formula; space group; theory; remark; result
Ta6PdSb; Pm-3; MACE-MPA-0 (machine-learned potential); -; "unit cell volume 141.6 Å³; number of formula units Z 1"
NiCo2SnO6; C2/m, monoclinic; r²SCAN+U+rVV10; -; unit cell volume (Z = 2) 208.0 Å³
CuZn2GaSe4; R3m, rhombohedral; LDA; -; "unit cell volume (hexagonal axes) 522.8 Å³; number of formula units Z 3"
Ba12Pt2Bi5; C2/m, monoclinic; r²SCAN+rVV10; -; "unit cell volume (Z = 2) 1851 Å³; volume per atom 48.70 Å³"
Ru2PO5; I41/amd; MACE-MPA-0 (machine-learned potential); -; "unit cell volume 373.3 Å³; number of formula units Z 4; volume per atom 11.67 Å³"
Ge5Si7; P3m1, trigonal; MACE-MPA-0 (machine-learned potential); -; unit cell volume (12 atoms) 258.5 Å³
Ge3Sn4Si; Cm, monoclinic; PBEsol; -; "unit cell volume 448.9 Å³; number of formula units Z 2; volume per atom 28.06 Å³"
Hf3Ru4Sb; R-3m, rhombohedral; PBEsol; -; "conventional cell volume (hexagonal axes) 394.0 Å³; number of atoms in the cell 24"
BaNi2SiP3; P42/mmc, tetragonal; r2SCAN; -; unit cell volume (Z = 2) 252.1 Å³
HfTa3V4; Cmmm; r2SCAN; -; cell volume V (16 atoms) 259.6 Å³
Bi; P4/nmm, tetragonal; r2SCAN; doubtful; "unit cell volume 68.93 Å³; number of atoms in the cell 2; volume per atom 34.46 Å³"
RbK2Cu3Cl6; C2/m, monoclinic; PBEsol; -; "unit-cell volume 879.7 Å³; number of atoms in the cell 24"